crystal  space group  functional  magnetic moment [μB per formula unit]
B1 S2 Tl1  R$\bar{3}$m  r²SCAN  0.00
Pu5 Si3  I4/mcm  r²SCAN  29.00